* CsMoO₂(NO₃)₃(10-1) surface (space group C2, #5), terminated by 2 O, with O (out of ON), ON, N (out of ON) and O beneath, from the bulk band edges: r2SCAN meta-GGA surface ionisation energy 8.37 eV
* GaAl(BO₃)₂(10-14) surface (space group R-3, #148), terminated by 2 O, with GaAlB₂O₂ beneath, from the bulk band edges: r2SCAN meta-GGA surface ionisation energy 8.42 eV